Within PET-MAD-S 1.6 (machine-learned potential), Cs4 F5 Tl1 in No. 79 is found to have a conventional cell volume of 520.1 Å³ and a number of atoms in the cell of 20. Within HSE06 hybrid DFT, Cl3 F1 Pb2 in No. 42 is found to have a conventional cell volume of 1332 Å³ and a number of formula units Z of 8. Within DFT-LDA, Ag2 Pb1 Te4 Zn1 in No. 82 is found to have a conventional cell volume (Z = 2) of 499.0 Å³. Within vdW-DF-cx, Ga2 S4 Sr1 in No. 70 is found to have a conventional cell volume of 5156 Å³ and a number of formula units Z of 32. Within DFT (PBEsol), Ag2O in Imma is found to have a conventional cell volume of 190.6 Å³ and a number of formula units Z of 4. Mo1 S4 Ta1 in No. 187 was studied in r2SCAN+D3(BJ), where its conventional cell volume equals 112.0 Å³ and its number of atoms in the cell equals 6. Within DFT (PBEsol), Ni4Cu3Sn7 in P3m1 is found to have a conventional cell volume (Z = 1) of 272.2 Å³ and a volume per atom of 19.44 Å³. Within DFT (PBEsol), Hf3 Nb2 O10 in No. 139 is found to have a conventional cell volume (Z = 2) of 310.9 Å³ and a volume per atom of 10.36 Å³. Si4 Ti2 V1 Zr1 in No. 25 was studied in DFT-LDA, where its conventional cell volume (Z = 1) equals 117.3 Å³. Within DFT (PBEsol), Ba1 Cu1 Ni1 P2 in No. 119 is found to have a conventional cell volume (10 atoms) of 180.0 Å³ and a volume per atom of 18.00 Å³. Ga3 Hg3 I3 Se1 Te2 in No. 157 was studied in HSE06+D3, where its conventional cell volume equals 392.8 Å³ and its number of formula units Z equals 1. PbS2 in I4/mcm was studied in r2SCAN+rVV10, where its conventional cell volume equals 280.9 Å³ and its number of formula units Z equals 4. Within MACE-MPA-0 (machine-learned potential), Ca1 O2 Te1 Ti1 in No. 123 is found to have a conventional cell volume (Z = 1) of 91.34 Å³. Al4 Ti5 Y1 in No. 123 was studied in HSE06 hybrid DFT, where its conventional cell volume equals 174.3 Å³ and its number of atoms in the cell equals 10. C4 Nb1 V1 W2 in No. 35 was studied in DFT (PBEsol), where its conventional cell volume (16 atoms) equals 164.2 Å³. Within DFT (PBEsol), Ba2 Bi1 Li2 Sb1 in No. 187 is found to have a conventional cell volume (Z = 1) of 188.4 Å³. Mg1 O3 Si1 in No. 44 was studied in r2SCAN meta-GGA, where its conventional cell volume equals 171.8 Å³ and its number of formula units Z equals 4. Fe1 Ga2 Zr2 in No. 127 was studied in DFT (PBEsol), where its conventional cell volume equals 170.1 Å³, its number of formula units Z equals 2 and its volume per atom equals 17.01 Å³. Within r2SCAN meta-GGA, ScZrW4 in F-43m is found to have a conventional cell volume (24 atoms) of 441.5 Å³. cubic antiperovskite Ca3AuN was studied in DFT-LDA, where its conventional cell volume (5 atoms) equals 104.4 Å³ and its volume per atom equals 20.87 Å³. Al1 Br1 Se1 in No. 156 was studied in r2SCAN+D4, where its conventional cell volume equals 82.77 Å³ and its number of atoms in the cell equals 3. Within PET-OMat-S (machine-learned potential), As1 Cd1 Ga1 Se1 in No. 160 is found to have a conventional cell volume (hexagonal axes) of 319.6 Å³ and a number of formula units Z of 3. Be1 N2 Ti1 in No. 33 was studied in r2SCAN+rVV10, where its conventional cell volume equals 153.6 Å³ and its number of atoms in the cell equals 16. Within r2SCAN meta-GGA, NaCl-type RbI is found to have a conventional cell volume of 405.9 Å³ and a number of formula units Z of 4.